Computed values

Formula & Theory & Remark & Binding energy Eb [meV Å⁻²] & vdW gap width [Å] & Dipole-induced potential step at the interface [eV] \\
\hline
monolayer In2Se3-oct stacked on monolayer BiI3 & r²SCAN+rVV10 & - & 10.6 & 3.59 & 0.0908 \\
monolayer SnS2 stacked on monolayer MoTe2 & r²SCAN+rVV10 & unreliable, as it has next to no gap & 14.6 & 3.65 & 0.0528 \\